DFT results

At the PET-OMat-S (machine-learned potential) level, Sn2PbTe3 (C2/m) shows a cell volume of 405.0 Å³ and a number of atoms in the cell of 12.

At the GGA-PBE level, B1 PbSe shows a cell volume (Z = 4) of 243.0 Å³ and a volume per atom of 30.37 Å³.

According to GGA-PBEsol, Li2HgBi (F-43m) has a cell volume of 353.0 Å³ and a number of atoms in the cell of 16.

According to r2SCAN meta-GGA, In5GaAsPSb4 (Cm) has a cell volume (24 atoms) of 750.7 Å³.

According to GGA-PBEsol, KH2PO3Te (Cm) has a cell volume of 260.1 Å³, a number of formula units Z of 2 and a volume per atom of 16.26 Å³.

At the DFT-LDA level, SrNbO3 (R-3c) shows a cell volume (hexagonal axes) of 377.2 Å³ and a number of formula units Z of 6.

At the r2SCAN meta-GGA level, YOs2B2 (Fddd) shows a cell volume (40 atoms) of 582.0 Å³.

At the vdW-DF-cx level, Mg2CdZnO4 (P3m1) shows a cell volume (8 atoms) of 106.0 Å³.

According to HSE06+D3(BJ), InGaS3 (P21/m) has a cell volume (Z = 2) of 222.0 Å³.

At the r2SCAN meta-GGA level, Sr2Pt4Ga3As (P-4m2) shows a cell volume (Z = 1) of 198.1 Å³.

At the HSE06 hybrid DFT level, AlV2O4 (I-4m2) shows a cell volume of 279.7 Å³ and a number of atoms in the cell of 28.

At the r2SCAN meta-GGA level, Cu2GaRhO4 (R-3m) shows a cell volume (hexagonal axes) of 271.0 Å³ and a number of atoms in the cell of 24.

At the MACE-MPA-0 (machine-learned potential) level, InAsO4 (I-4) shows a cell volume of 245.5 Å³, a number of atoms in the cell of 12 and a volume per atom of 20.46 Å³.

According to N12, RhNiAl (Fmmm) (remark: doubtful: it relaxed to a cell whose proportions differ from the given one's by over 8%) has a cell volume (24 atoms) of 339.7 Å³.

At the r2SCAN+U level, FeOF (Pbca) shows a cell volume (24 atoms) of 280.6 Å³.

According to PET-OMAD-S (machine-learned potential), MgIrZn (I4mm) has a cell volume (Z = 2) of 88.16 Å³.

According to HSE06 hybrid DFT, BSi2As (I-42d) has a cell volume of 258.4 Å³ and a number of atoms in the cell of 16.

According to GGA-PBEsol, FeCoGa6 (Cmmm) has a cell volume of 489.0 Å³ and a number of formula units Z of 4.

At the HSE06 hybrid DFT level, ZrTiPt2Si2 (P-4m2) shows a cell volume (6 atoms) of 106.2 Å³.

According to GGA-PBE, wilkmanite (Ni3Se4) has a cell volume of 236.0 Å³ and a number of atoms in the cell of 14.

At the r2SCAN meta-GGA level, CrSiB (Cmcm) shows a cell volume (Z = 4) of 113.3 Å³.

According to GGA-PBE, ordered Hg0.5Zn0.5Te (R3m) has a cell volume (hexagonal axes) of 397.0 Å³ and a number of atoms in the cell of 12.

According to r2SCAN+rVV10, CaSnS2F (P4/nmm) has a cell volume of 198.3 Å³ and a number of atoms in the cell of 10.

At the GGA-PBEsol level, GaAlO3 (R-3c) shows a cell volume (hexagonal axes) of 276.8 Å³ and a number of formula units Z of 6.

At the GGA-PBE level, CaIr2B (P6222) shows a cell volume of 190.8 Å³ and a number of formula units Z of 3.

At the GGA-PBEsol level, TiSi4C5 (P3m1) shows a cell volume (10 atoms) of 108.4 Å³.

At the revPBE level, ErAu (Pm-3m) shows a cell volume (Z = 1) of 46.44 Å³.

At the CHGNet 0.3.0 (machine-learned potential) level, rock-salt VN (Fm-3m) shows a cell volume of 70.27 Å³ and a number of formula units Z of 4.

According to HSE12, MnHfSb2 (P-3m1) has a cell volume (Z = 1) of 97.35 Å³.

At the PET-MAD-S 1.6 (machine-learned potential) level, Zn2Cd4SeTe5 (Pmm2) shows a cell volume of 381.7 Å³ and a number of formula units Z of 1.

According to rSCAN, PtNi3Si4 (Cmc21) has a cell volume (32 atoms) of 407.9 Å³ and a volume per atom of 12.75 Å³.

At the GGA-PBEsol level, Ti2N2Se (Cmc21) shows a cell volume (20 atoms) of 363.8 Å³ and a volume per atom of 18.19 Å³.